Simulation summary

We ran DFT-r2SCAN on La2Cu2O5 (C2/c) and found that its single-crystal elastic constant C11 is 207 GPa, its single-crystal elastic constant C12 is 105 GPa, its single-crystal elastic constant C13 is 88.9 GPa, its single-crystal elastic constant C22 is 265 GPa, its single-crystal elastic constant C23 is 97.1 GPa and its single-crystal elastic constant C33 is 237 GPa.

We ran r²SCAN+U on triclinic Mg₃Mn₃O₄(BO₃)₂ (P1, no. 1) and found that its single-crystal elastic constant C24 is 3.8 GPa, its single-crystal elastic constant C25 is -5.0 GPa, its single-crystal elastic constant C26 is 2.6 GPa, its single-crystal elastic constant C34 is -1.9 GPa, its single-crystal elastic constant C35 is 16.5 GPa and its single-crystal elastic constant C36 is -11.1 GPa.